r²SCAN+rVV10 predicts that C4H6CuO6 in P21/c has a bulk interlayer spacing of 4.70 Å and a distance of closest approach between atoms of different layers of 1.58 Å.